Calculated properties

Compound & Space group & System & Functional & Result \\
\hline
NbOF$_{3}$ & Cmcm & electrons & HSE06 + spin-orbit coupling & Seebeck coefficient at 600 K (doping 1e+18 per cm³) -638 μV/K; Seebeck coefficient at 600 K (doping 1e+19 per cm³) -440 μV/K; Seebeck coefficient at 600 K (doping 1e+20 per cm³) -242 μV/K; Seebeck coefficient at 600 K (doping 1e+21 per cm³) -64 μV/K \\
Sc$_{3}$In$_{3}$GaN$_{7}$ & R3m & +1% equibiaxial strain in (0001) & HSE03 & calculated band gap 1.56 eV \\
GdBiTe3 & R3m & - & r2SCAN+rVV10 & distance to the next valence band of its spin 0.20 eV \\
In$_{2}$GaN$_{3}$ & Imm2 & - & r2SCAN meta-GGA & lowest optical phonon at the zone centre (negative if imaginary) 108.0 cm⁻¹; mean lattice thermal conductivity at 300 K 66.42 W/(m K); mean lattice thermal conductivity at 300 K with a single isotope of each element 68.44 W/(m K) \\
TiCu$_{8}$Zn$_{2}$ & C2/m & - & r2SCAN meta-GGA & field gradient Vzz (Ti) -1.84 ×10²¹ V/m²; field gradient's asymmetry (Ti) 0.88; quadrupole coupling size (Ti) 11.0 MHz; highest NQR line (Ti) 2.17 MHz; field gradient Vzz (Zn) -0.93 ×10²¹ V/m²; field gradient's asymmetry (Zn) 0.96 \\
W3Fe5 & P4/mmm & - & r2SCAN meta-GGA & net moment 1.30 μB/atom \\
Li2PbCrO4 & I-42m & - & DFT (PBEsol) & largest spin moment on one atom 1.538 μB \\
Zr5Au4In & P4/mmm & - & r2SCAN meta-GGA & states at the Fermi level per eV per atom of its element (Zr 4d) 1.30; states at the Fermi level per eV per atom of its element (Au 5d) 0.15; states at the Fermi level per eV per atom of its element (In 5s) 0.025; states at the Fermi level per eV per atom of its element (In 5p) 0.20 \\